First-principles data

PBEsol+DMFT at 600 K with a fixed double counting predicts that FeW13Ti2 [R-3m] (double counting: fixed, bands: pbesol, kelvin: 600) has a spectral weight on magnetic ions normalised to the total at the poorer edge of the DMFT energy gap, assigned 0 if there is no gap or a broad band sets it of 0.00 %.